- chalcopyrite AgInS2 (I-42d): r2SCAN with spin-orbit coupling spin splitting at the conduction edge in r2SCAN 0.000 meV, linear coefficient of the conduction edge's spin splitting in r2SCAN 0.06 eV Å, share of Rashba's pattern in the conduction edge's spins in r2SCAN 0.00 %, share of the conduction edge's spins on one axis in r2SCAN 50 %, overall share of the conduction edge's spins on one axis in r2SCAN 50 %, valley splitting of the valence edge in r2SCAN 0.000 meV